{"compound": "CaZn2Al", "space_group": "Cmcm, No. 63", "method": "DFT (r2SCAN)", "hyperbolic window width [eV]": 0.00, "mean imaginary part of the interband dielectric function from 800 to 2500 nm": 30}
{"compound": "Sr3Mg2Zn9", "space_group": "Immm, No. 71", "method": "DFT (r2SCAN)", "hyperbolic window width [eV]": 0.00, "mean imaginary part of the interband dielectric function from 800 to 2500 nm": 51}
{"compound": "AgSbSeS", "space_group": "P4/mmm", "method": "DFT (r2SCAN)", "hyperbolic window width [eV]": 0.00, "mean imaginary part of the interband dielectric function from 800 to 2500 nm": 49}
{"compound": "Mo2PtC", "space_group": "P-3m1, No. 164", "method": "DFT (r2SCAN)", "hyperbolic window width [eV]": 0.00, "mean imaginary part of the interband dielectric function from 800 to 2500 nm": 41}
{"compound": "Ca2RhAu", "space_group": "P4/mmm, No. 123", "method": "DFT (r2SCAN)", "hyperbolic window width [eV]": 0.00, "mean imaginary part of the interband dielectric function from 800 to 2500 nm": 40}
{"compound": "YbNiGa4", "space_group": "Cmcm, No. 63", "method": "DFT (r2SCAN)", "hyperbolic window width [eV]": 0.00, "mean imaginary part of the interband dielectric function from 800 to 2500 nm": 56}
{"compound": "Ag2Au3Zn7", "space_group": "P2/m, No. 10", "method": "DFT (r2SCAN)", "hyperbolic window width [eV]": 0.00, "mean imaginary part of the interband dielectric function from 800 to 2500 nm": 25}
{"compound": "Mg5PtAg4", "space_group": "P4/mmm, No. 123", "method": "DFT (r2SCAN)", "hyperbolic window width [eV]": 0.00, "mean imaginary part of the interband dielectric function from 800 to 2500 nm": 23}
{"compound": "Sr2MgNi2", "space_group": "Immm", "method": "DFT (r2SCAN)", "hyperbolic window width [eV]": 0.00, "mean imaginary part of the interband dielectric function from 800 to 2500 nm": 27}
{"compound": "Ba4AgAu", "space_group": "P4/mmm, No. 123", "method": "DFT (r2SCAN)", "hyperbolic window width [eV]": 0.00, "mean imaginary part of the interband dielectric function from 800 to 2500 nm": 23}
{"compound": "La2Cu3Ga5", "space_group": "P-4m2, No. 115", "method": "DFT (r2SCAN)", "hyperbolic window width [eV]": 0.00, "mean imaginary part of the interband dielectric function from 800 to 2500 nm": 40}
{"compound": "Y4RhPd3", "space_group": "Pmm2, No. 25", "method": "DFT (r2SCAN)", "hyperbolic window width [eV]": 0.00, "mean imaginary part of the interband dielectric function from 800 to 2500 nm": 23}